Calculated properties

| Crystal | Functional | Cell volume (2 atoms) [Å³] |
|---|---|---|
| hcp Os | GGA-PBE | 28.57 |